{"compound": "K2AuBr4", "space_group": "P4/mmm", "method": "rSCAN", "unit-cell volume (7 atoms) [Å³]": 239.0}
{"compound": "NiAs-type PdTe", "method": "r2SCAN", "volume of the conventional unit cell [Å³]": 87.03, "number of formula units Z": 2, "volume per atom [Å³]": 21.76}
{"compound": "double perovskite Sr2MgWO6", "space_group": "I4/m", "method": "vdW-DF-C09", "conventional cell volume (Z = 2) [Å³]": 247.4}
{"compound": "AgCdPS4", "space_group": "I-4", "method": "r2SCAN", "unit cell volume [Å³]": 342.0, "number of formula units Z": 2, "volume per atom [Å³]": 24.43}